Computed values

We ran r²SCAN+rVV10 on AgYCa2Te4 (space group P2/m, monoclinic) and found that its principal component of the electric field gradient at the silver site is 2.65 ×10²¹ V/m², its ηQ(Ag) is 0.08, its principal component of the electric field gradient at the yttrium site is -2.44 ×10²¹ V/m² and its ηQ(Y) is 0.05.